- Ti2IrZn [P4/mmm]: r2SCAN CIELAB lightness L* 79, a* (CIELAB colour) -2, CIELAB b* 9, chroma in the CIE L*a*b* colour space 10
- orthorhombic C1 Ge1 Ti3 [Pnma, no. 62]: r2SCAN EFG tensor eigenvalue Vzz for Ge 6.93 ×10²¹ V/m², asymmetry parameter of the electric field gradient at Ge 0.70, absolute value of the nuclear quadrupole coupling constant of germanium 32.8 MHz, maximum germanium nuclear quadrupole resonance (NQR) frequency 5.25 MHz, EFG tensor eigenvalue Vzz for C -0.58 ×10²¹ V/m², asymmetry parameter of the electric field gradient at C 0.37
- In4PAsSb2 [I-42m]: r2SCANh calculated Eg^dir 0.460 eV
- triclinic La4 N39 Ti26 [P1, no. 1]: r2SCAN magnetic moment 0.0 μB/atom
- BaErCuSe3 [Cmcm]: r2SCAN+rVV10 (remark: 4f levels left out) hydrostatic pressure coefficient of the energy gap -24.1 meV/GPa, calculated bandgap volume deformation potential αV 1.32 eV, calculated rate of change of the minimum vertical gap with the natural logarithm of volume 0.17 eV, bulk modulus (K) 54.7 GPa
- tetragonal Sc2 Sn1 Zr1 [P4/mmm, no. 123]: r2SCAN compression modulus 78 GPa
- monoclinic Na4 O8 Pt3 Ti1 [C2/m, no. 12], titanium monovacancy, in the growth limit that most favours this defect: r2SCAN with HSE06 band edges E_form at the VBM (q = -3) 6.18 eV, E_form at the VBM (q = -4) 8.02 eV
- monoclinic C1 Ti2 Zr1 [C2/m, no. 12]: revTPSS (remark: doubtful: it includes the strain energy of another functional's geometry) formation enthalpy -0.5 eV atom⁻¹